DFT results

Q: What does DFT (PBE) give for AgRb2Se4V in Fddd?
A: The cell volume V is 2097 Å³, the number of formula units Z is 8 and the volume per atom is 32.77 Å³.

Q: What does DFT (r2SCAN) give for Mg2SiC2 in I-42d?
A: The volume of the unit cell is 238.2 Å³ and the number of atoms in the cell is 20.

Q: What does DFT (r2SCAN) give for AsGa2In2N3 in P3m1?
A: The cell volume is 129.0 Å³ and the number of atoms in the cell is 8.

Task: estimate the DFT (PBEsol) result for CoIrRhW in I-4m2.
Answer: unit cell volume (Z = 2) 107.1 Å³ and volume per atom 13.39 Å³

Task: estimate the PBE+U result for F3HgNi in Pm-3m.
Answer: cell volume V (5 atoms) 68.77 Å³ and volume per atom 13.75 Å³

Task: estimate the PET-OMat-S (machine-learned potential) result for BrCoNiP in P3m1.
Answer: cell volume V 73.35 Å³ and number of atoms in the cell 4

Task: estimate the DFT (r2SCAN) result for Cd2Hg2S5Sn in Imm2.
Answer: unit-cell volume 543.9 Å³, number of atoms in the cell 20 and volume per atom 27.19 Å³

Q: What does PET-OMat-S (machine-learned potential) give for Al3C2HfN2 in C2/m?
A: The unit cell volume (16 atoms) is 166.3 Å³.

Q: What does HSE06+D3 give for C6H12Se2 in P-1?
A: The unit cell volume (Z = 2) is 431.2 Å³.

Q: What does hybrid DFT (HSE06) give for Cd2SSe in Pna21?
A: The unit cell volume (16 atoms) is 434.6 Å³.

Task: estimate the hybrid DFT (HSE06) result for LiScAgAl in F-43m.
Answer: cell volume V 270.9 Å³ and number of formula units Z 4

Q: What does DFT (PBEsol) give for TiAuZnGa in Pmmm?
A: The unit cell volume is 61.38 Å³, the number of formula units Z is 1 and the volume per atom is 15.34 Å³.